crystal	space group	theory	result
Ba6Ru3O14	P3	DFT-r2SCAN	mean Bader basin volume (Ba) 24.7 Å³; mean Bader basin volume (Ru) 12.2 Å³; mean Bader basin volume (O) 16.3 Å³
TiZrInGa	P4mm	DFT-PBEsol	elastic constant C13 78.78 GPa; elastic constant C33 180.5 GPa; elastic constant C44 88.26 GPa; Drude plasma energy (mean over directions) 4.104 eV; Drude plasma energy (in the basal plane) 4.659 eV; Drude plasma energy (along c) 2.666 eV